Simulation summary

According to DFT-r2SCAN, Rh3Ti5 (Im-3m) has a reflection dip wavelength λ_dip of 430 nm and a dip reflectance of 39 %.
According to DFT-r2SCAN, TiNbPd (P4/nmm) has a reflection dip wavelength λ_dip of 440 nm and a dip reflectance of 53 %.
According to DFT-r2SCAN, Cu4ScP2 (R-3m) has a reflection dip wavelength λ_dip of 510 nm and a dip reflectance of 43 %.
According to r2SCAN+rVV10, IrNiBa2Si2 (P-4m2) has a reflection dip wavelength λ_dip of 450 nm and a dip reflectance of 32 %.
At the r2SCAN+rVV10 level, YLa3O (Pm-3m) shows a reflection dip wavelength λ_dip of 430 nm and a dip reflectance of 61 %.
At the DFT-r2SCAN level, LaAmO4 (R-3m) shows a reflection dip wavelength λ_dip of 700 nm and a dip reflectance of 19 %.
According to DFT-r2SCAN, SrYNi2P2 (P-3m1) has a reflection dip wavelength λ_dip of 410 nm and a dip reflectance of 24 %.
According to r2SCAN+rVV10, ZrH2Cl3 (P63/mmc) has a reflection dip wavelength λ_dip of 470 nm and a dip reflectance of 6 %.
According to DFT-r2SCAN, GaPt2MgLa (I-4m2) has a reflection dip wavelength λ_dip of 480 nm and a dip reflectance of 34 %.
At the DFT-r2SCAN level, Al9NiCa (P63/mmc) shows a reflection dip wavelength λ_dip of 720 nm and a dip reflectance of 67 %.
According to DFT-r2SCAN, Cu2TiSi2 (I4/mmm) has a reflection dip wavelength λ_dip of 520 nm and a dip reflectance of 49 %.
At the DFT-r2SCAN level, Rh2Ti3 (P4/mmm) shows a reflection dip wavelength λ_dip of 560 nm and a dip reflectance of 43 %.